First-principles data

At the DFT-r2SCAN level, Ba2SiO3(CO3) [P2_1] shows a magnetic moment of 0.00 μB/formula unit.
According to DFT-r2SCAN, EuGdRuH6 [F-43m] has a total spin moment of 14.73 μB per formula unit.
According to DFT-r2SCAN, α-aluminium orthophosphate has a net magnetic moment of 0.00 μB per formula unit.
According to DFT-r2SCAN, Nb3Mn6Fe2B4 [Immm] (remark: the magnetic order is undecided) has a net moment per formula unit of 10.82 μB.
At the DFT-r2SCAN level, La23RuO24(O2)12 [Pm] (remark: the magnetic order is undecided) shows a magnetic moment per formula unit of 3.00 μB.
At the r2SCAN+rVV10 level, TcSbAs23Te23Se24 [P1] shows a net moment per formula unit of 0.00 μB.
At the PBEsol+SOC level, Fe6BSiGe [P-6] (remark: another spin order may be lower) shows a total magnetic moment per formula unit of 12.24 μB.
According to BEEF-vdW, CoAu7 [I4/mmm] has a net magnetic moment per f.u. of 0.00 μ_B.
According to DFT-HSE06, AgInAt4 [I-4] has a net magnetic moment of 0.00 μB per formula unit.
At the DFT-r2SCAN level, rhombohedral trinickel disulphide shows a magnetic moment of 0.00 μB/formula unit.
According to DFT-r2SCAN, NaAgS [C2/m] has a total magnetic moment of 0.00 μB per formula unit.
According to DFT-r2SCAN, Pa5Si3 [P6_3/mcm] has a magnetic moment of 2.46 μB/formula unit.
According to DFT-r2SCAN, Co7Zn [Fm-3m] has a net moment of 12.51 μB/formula unit.
At the DFT-r2SCAN level, Mn2InGe [I4mm] shows a total magnetic moment of 0.10 μB/formula unit.
At the DFT-r2SCAN level, Ca6RuPd2 [P-62m] shows a net moment of 0.00 μB/formula unit.
According to r2SCAN+U, K2CrCl5·H2O [Pnma] has a magnetic moment of 0.00 μB per formula unit.
At the HSE06+D3 level, Sb2Se3 [R-3m] shows a total spin moment of 0.00 μB per formula unit.
According to DFT-r2SCAN, V5CoRu6 [Cmmm] has a net magnetisation of 0.31 μB per formula unit.
At the DFT-r2SCAN level, ZrSnO4 [Cmmm] shows a total magnetic moment per formula unit of 0.00 μB.
At the DFT-r2SCAN level, BaB2S4 [Cc] shows a magnetic moment of 0.00 μB/formula unit.
At the DFT-r2SCAN level, V2MnSb3 [P6_3/mmc] shows a total magnetic moment per formula unit of 0.00 μB.
According to DFT-PBEsol, Cs2PbHf2O6 [I4/mmm] has a total magnetic moment of 0.00 μB/formula unit.
According to DFT-r2SCAN, ZrCoGeH [P4/nmm] has a magnetic moment per formula unit of 0.00 μB.
At the HSE06+D3 level, Ga4SiSb2Te [I-42m] shows a total magnetic moment of 0.00 μB/formula unit.
At the DFT-PBEsol level, UCoP2 [P4/nmm] (remark: doubtful) shows a total magnetic moment per formula unit of 1.58 μB.
At the r2SCAN+rVV10 level, BaOsO5 [R32] shows a net magnetic moment of 0.00 μB/formula unit.
At the DFT-r2SCAN level, NbFe2P2 [I4/mmm] shows a magnetic moment of 0.00 μB/formula unit.
According to r2SCAN+rVV10, K2Ca(SeO3)2 [R-3m] has a total spin moment per formula unit of 0.00 μB.
At the DFT-r2SCAN level, Hf3TiN2 [C2/m] shows a net magnetic moment of 0.00 μB per formula unit.
At the r2SCAN+U level, MnHfSnO6 [P42nm] shows a total magnetic moment of 0.00 μB/formula unit.
According to DFT-r2SCAN, MnNi5O8 [F-43m] (remark: another spin order may be lower) has a magnetic moment of 12.99 μB/formula unit.
According to DFT-r2SCAN, Mo4Co2N [Fd-3m] (remark: the magnetic order is undecided) has a magnetic moment of 2.29 μB per formula unit.